At the DFT (PBEsol) level, rhombohedral ordered Ga$_{0.5}$Al$_{0.5}$N (space group R$\bar{3}$m, #166) (+0.8% [0001] uniaxial strain) shows a lattice parameter along the a axis of 2.922 angstrom, a c of 14.44 angstrom, a density of 5.820 g/cm^3, an average nearest-neighbor distance of 2.058 angstrom, a distance from nitrogen to the closest atom in its first coordination shell of 2.043 angstrom and a maximum first-shell bond length around nitrogen of 2.102 angstrom. According to DFT (r2SCAN), Cs2ZrMo3O12 (space group R32) has a density of 4.77 g/cm^3 and a cohesive energy of 5.70 eV atom⁻¹. According to DFT (PBEsol), Heusler InPd$_2$Sc (space group Fm$\bar{3}$m, #225) has an elastic stiffness coefficient c$_{44}$ of 69.81 GPa, a Voigt-Reuss-Hill Poisson ratio ν$_{VRH}$ of 0.360, an aggregate compressional wave velocity V$_P$ of 4.620 km/s, a speed of sound (shear waves, polycrystal) of 2.162 km/s and a Θ$_D$ (elastic) of 281.5 K. At the DFT (r2SCAN) level, LiRhF4 (space group I41md) shows a density of 4.70 g/cm^3, a formation energy ΔE$_{cp}$ relative to the most competing phases of -6 meV atom⁻¹ and a cohesive energy of 4.04 eV atom⁻¹.